{"compound": "Hf3TiC4", "space_group": "Pm-3m, #221", "method": "r2SCAN", "remark": "doubtful: it includes the strain energy of another functional's geometry", "excess enthalpy over a mechanical mixture of Fm-3m TiC and Fm-3m HfC [meV atom⁻¹]": 43.26}